formula  space group  theory  result
RbAg2SbS4  P3221  DFT-r2SCAN  volume of the unit cell (24 atoms) 646.3 Å³; volume per atom 26.93 Å³
Si3O6S  Cmm2  r²SCAN+rVV10  volume of the unit cell 1356 Å³; number of atoms in the cell 80
FePdNi2  Pmm2  PET-OMat-S (machine-learned potential)  volume of the unit cell (8 atoms) 98.10 Å³
Mn2B  I4/mcm  DFT-PBEsol  volume of the unit cell 102.0 Å³; number of atoms in the cell 12